GaP doped with magnesium to 2×10¹⁶ cm⁻³ and strained by +0.6% was studied in effective-mass theory with HSE06 parameters and dopant level (remark: the next with an even envelope), where its energy gap to the next level equals 32.6 meV.
GaAs with 9×10¹⁴ cm⁻³ Ge at +0.36% strain was studied in VASP (r²SCAN) (remark: the next with an even envelope), where its energy gap to the next level equals 14.8 meV.